Calculated properties

| formula | symmetry | method | remark | net magnetic moment [μB per formula unit] |
|---|---|---|---|---|
| AlGe₄In₇Li₄Sb₄ | P3m1, no. 156 | r2SCAN+rVV10 | - | 0.00 |
| CdHfSe₄Tl₂ | I4̄2m, no. 121 | PBEsol | - | 0.00 |
| filled skutterudite CeFe₄P₁₂ | - | PBE+U | - | 0.00 |
| HfRu2Cd | P4/mmm | PBEsol | - | 0.50 |
| Mn4PbBi3 | P63/mmc | r²SCAN | - | 15.18 |
| Co₂CuHf | P4/mmm, no. 123 | PBEsol | - | 0.63 |
| KBaCo2O5 | Cm | r2SCAN+U | - | 0.00 |
| NbS₆SnV | Cm, no. 8 | vdW-DF-cx | another spin order may be lower | 1.54 |
| FeRu | Cmmm, no. 65 | r²SCAN | another spin order may be lower | 4.01 |
| CsCl-type RhZn | - | r²SCAN | - | 0.00 |
| F₅Li₃Ni | Cm, no. 8 | r2SCAN+U | - | 0.00 |
| CrC (chromium monocarbide) | Fm3̄m, no. 225 | PBEsol | other calculations of this phase find no net moment | 0.59 |
| H₄MgMoNb₂ | P4/mmm, no. 123 | r²SCAN | - | 0.00 |
| InCrO2 | R-3m | LDA | other calculations of this phase find no net moment | 2.94 |
| Ca₂PbPo₃SnTe | Pmmm, no. 47 | r2SCAN+rVV10 | - | 0.00 |
| Li2W2O7 | P-1 | r²SCAN | - | 0.00 |